ThCa₂SiN₄ in I4̄2d, tetragonal / DFT-r2SCAN / computed band gap: 2.05 eV
TaKSe₃ in P2₁/c, monoclinic / DFT-r2SCAN / density: 5.28 g/cm³ / energy above competing phases: 9 meV/atom / cohesive energy: 4.38 eV/atom
MoTa in Pm3̄m, cubic / DFT-r2SCAN / density: 13.83 g/cm³ / cohesive energy: 6.99 eV/atom / states at Fermi level: 0.57 per eV per atom
Tl₃BF₆ in P4̄2₁m, tetragonal / DFT-r2SCAN / formation energy: -2.33 eV/atom